Calculated properties

[r2SCAN+rVV10] monoclinic Pt2GeO6 (C2/m, monoclinic): 2p orbital population per O atom (occupied states) = 4.8, DOS-weighted average of E − E_VBM over occupied O 2p states = -4.02 eV
[HSE06] YScCSe (P63mc): computed electronic band gap = 0.33 eV
[LDA] monoclinic Mg2Zn2SnGeO8 (C2/m, monoclinic) (remark: doubtful: it includes the strain energy of another functional's geometry): mixing energy relative to MgZnSnO4 and MgZnGeO4 in the Imma structure = 9.707 meV atom⁻¹
[r2SCAN with HSE06 band edges] delafossite AgRhO2, Er-for-Ag substitution, in the growth that favours it most (remark: further charges may be stable): charge-state +2 formation energy (EF at the VB maximum) = 3.04 eV, charge-state +1 formation energy (EF at the VB maximum) = 4.86 eV